Calculations on Cu3Sb2 [P-3] with r2SCAN+rVV10 yield a mass density of 7.76 g/cm³, an energy relative to competing phases of 95 meV atom⁻¹, a crystal binding energy relative to isolated atoms of 3.50 eV per atom and an electronic DOS g(E$_F$) of 0.31 per eV per atom.

With DFT (PBEsol), we obtain for tetragonal Mg7 Mo1 Pr24 [P4/mmm, #123] a mass density of 6.22 g/cm³, an energy relative to competing phases of 97 meV atom⁻¹ and an electronic DOS g(E$_F$) of 1.16 per eV per atom.

Calculations on orthorhombic C2 La1 Mn2 [Fddd, #70] with r2SCAN meta-GGA yield an Im ε$_{inter}$ at ħω = 3 eV of 11 and an Im ε$_{inter}$ at ħω = 5 eV of 9.7.

Calculations on the (201) surface of Y2CoB10 [Pbam] (ending in 2 B over B) with r2SCAN meta-GGA yield an average surface stress (f$_{xx}$ + f$_{yy}$)/2 (positive in tension) of 1.4 N/m.

With r2SCAN meta-GGA, we obtain for Ca2PtAu [Amm2] a plasma energy ħω_p of 4.53 eV, a Fermi velocity v$_F$ (rms) of 7.39 ×10⁵ m/s, a product of electrical resistivity ρ and carrier mean free path λ of 18.8 ×10⁻¹⁶ Ω m², a minimum plasma frequency of 3.61 eV, a largest principal plasma frequency of 5.46 eV and a product of bulk resistivity and mean free path (ρ$_{0λ}$) along the optimal axis of 13.5 ×10⁻¹⁶ Ω m².

Calculations on orthorhombic F3 O1 Sb1 [P2$_1$2$_1$2$_1$, #19] with r2SCAN meta-GGA yield a V$_{zz}$(Sb) of -16.1 ×10²¹ V/m², a Sb-site field-gradient asymmetry parameter of 0.39, an unsigned quadrupole coupling constant (QCC) of Sb of 211 MHz, a highest Sb NQR frequency of 61.5 MHz, a V$_{zz}$(O) of 15.1 ×10²¹ V/m² and an O-site field-gradient asymmetry parameter of 0.48.

Calculations on orthorhombic Ca1 Mo1 N4 Sr2 [Pmn2$_1$, #31] with HSE06 hybrid DFT yield a computed band gap of 3.12 eV.

With r2SCAN meta-GGA, we obtain for In2SnGeGa2Se6 [Amm2] (+0.75% biaxial strain in the (001) plane) an average volume per atom of 24.0 Å³ per atom.

With r2SCAN meta-GGA, we obtain for orthorhombic As1 Cd1 Na1 O4 [Pnma, #62] a band center of the strongest IR absorption of 744 cm-1, a maximum IR mode intensity of 602 km/mol, a sum of IR intensities of 3044 km/mol and a largest ω$_{LO}$ among the polar modes of 886 cm-1.

With HSE06 hybrid DFT, we obtain for trigonal Cl9 Cu2 K3 [P$\bar{3}$m1, #164] a computed band gap of 1.16 eV.

Calculations on As$_\text{Se}$ in 1T-HfSe$_2$ [P$\bar{3}$m1, #164] (defect formation energy minimized over growth conditions) with r2SCAN+rVV10 with HSE06 band edges (remark: further charges may be stable) yield an energy of formation for net charge +1 with the electron chemical potential at the VBM of 1.57 eV and an energy of formation for net charge -1 with the electron chemical potential at the VBM of 1.58 eV.

With r2SCAN meta-GGA, we obtain for CoB [Cmcm] a bulk modulus B of 301 GPa.

With r2SCAN meta-GGA, we obtain for orthorhombic Ir2 Rh1 Zr3 [Immm, #71] an avg. Im ε$_{inter}$ for λ from 800 to 2500 nm of 32.

Calculations on rock-salt CsF with revTPSS yield an elastic stiffness coefficient c$_{33}$ of 39.9 GPa, an elastic stiffness coefficient c$_{44}$ of 7.5 GPa and an elastic stiffness coefficient c$_{66}$ of 7.5 GPa. In the lab, it shows a C44 of 7.03 GPa (NaCl structure, single crystal, 298 K, adiabatic, ultrasonic).

With r2SCAN+rVV10, we obtain for monoclinic C$_2$H$_6$CuISe [P2$_1$/c, #14] an electron effective mass parallel to the layers of 1.5 m_e, a conduction-band density-of-states effective mass of 1.3 m_e, an effective density of states at the conduction band edge at 300 K of 3.5e+19 per cm³, an energy distance from the lowest conduction band to the next of 0.10 eV, a hole mass of 3.0 m_e and a hole effective mass parallel to the layers of 3.0 m_e.

With r2SCAN meta-GGA, we obtain for tetragonal Ba1 Ge2 Zn2 [P4/nmm, #129] an average volume per atom of 21.6 Å³ per atom.

With r2SCAN meta-GGA, we obtain for trigonal Ca1 O8 S2 Zn1 [P$\bar{3}$, #147] a m* of holes parallel to the (001) plane of 3.3 m_e and a c-axis hole effective mass of 2.9 m_e.

With r2SCAN meta-GGA, we obtain for tetragonal Fe1 Ni1 Pd6 [P4/mmm, #123] a V$_{zz}$(Fe) of -1.16 ×10²¹ V/m², a Fe-site field-gradient asymmetry parameter of 0.00, a V$_{zz}$(Ni) of 9.17 ×10²¹ V/m², a Ni-site field-gradient asymmetry parameter of 0.00, an unsigned quadrupole coupling constant (QCC) of Ni of 35.9 MHz and a highest Ni NQR frequency of 18.0 MHz.

With r2SCAN+rVV10 shifted to the HSE06 gap, we obtain for tetragonal Br2 Cs2 F4 Pd1 [I4/mmm, #139] a long-wavelength refractive index of 2.32, a clamped-ion dielectric permittivity ε(∞) of 5.36, a long-wavelength birefringence of 1.310, a double refraction for 589 nm light of 6.129 and a direct absorption onset at α = 1 μm⁻¹ of 1.92 eV.

Calculations on orthorhombic Ba1 O2 Pt1 [Cmcm, #63] with r2SCAN meta-GGA yield a VB1–VB2 splitting of 0.48 eV.

With HSE06 + SOC, we obtain for In0.5625Al0.4375Sb/InAs0.3125Sb0.6875 on InAs0.3125Sb0.6875(001) (remark: a layer has next to no gap) a band offset CBM(InAs$_{0.3125}$Sb$_{0.6875}$) − CBM(In$_{0.5625}$Al$_{0.4375}$Sb) of -0.842 eV, a band offset VBM(In$_{0.5625}$Al$_{0.4375}$Sb) − VBM(InAs$_{0.3125}$Sb$_{0.6875}$) of -0.069 eV, a computed bandgap of In$_{0.5625}$Al$_{0.4375}$Sb of 0.849 eV and a computed bandgap of InAs$_{0.3125}$Sb$_{0.6875}$ of -0.062 eV.

With HSE06 hybrid DFT, we obtain for FeP3O9 [P-1] a maximum absolute site-projected moment within Fe spheres of 4.05 μB.

Calculations on quaternary Heusler CrFeCoGe [F$\bar{4}$3m, #216] ((001)-plane biaxial strain: -0.8%) with PBEsol+DMFT yield a long-time d-shell moment in the paramagnet (maximum over sites) of 2.195 μB and an instantaneous d-shell moment (maximum over sites) of 2.777 μB.

With HSE06 hybrid DFT, we obtain for an inverse spinel NiGa$_2$O$_4$(110) slab [P4$_1$22, #91] (top layer a half layer of Ga, then NiGaO$_4$, Ga, NiGaO$_4$, Ga, NiGaO$_4$ and Ga, from the bulk band edges) a valence band maximum below the vacuum level of 6.81 eV.